Computed values

Crystal; Symmetry; Case; Theory; Result
Cu3 In1 Pd12; #123; -; r2SCAN meta-GGA; "G-modulus 45.7 GPa; Young's modulus 126 GPa; Poisson's ratio (μ) 0.38; density ρ 11.3 g/cm³; bulk modulus (K) 174 GPa; universal anisotropic index 1.3"
TiNb12In3; Pmmm; -; r2SCAN meta-GGA; ρλ along the worst axis 15.8 ×10⁻¹⁶ Ω m²
B2 Ba1 Be2 O6; #70; electrons; r²SCAN + spin-orbit coupling; peak τ-scaled power factor σS²/τ at 300 K under the constraint abs(S) ≥ 100 μV K⁻¹ 7.1 ×10¹⁰ W/(m K² s)
Bi3 Sc4 Te1; #65; -; r²SCAN+rVV10; "frequency-pressure slope of the highest phonon mode 4.7 cm-1/GPa; mode gamma of the highest-energy phonon 1.37; minimum Grüneisen coefficient of vibrational modes with wavenumbers of at least 50 cm-1 -0.5; bulk modulus B 67 GPa"